Computed values

At the r2SCAN shifted to the HSE06 gap level, monoclinic Na2HoTmS4 in #10 shows a long-wavelength refractive index of 2.21, a clamped-ion dielectric permittivity ε(∞) of 4.89, a n at 589 nm of 2.31, a birefringence Δn at long wavelengths of 0.112, a 589 nm birefringence of 0.139 and an Abbe number Vd of 16. At the r2SCAN+U level, ZnNiP4O12 in C2/c (at 600 K) shows a 100 × F_cubic/F_harmonic at classical thermal displacements of 18.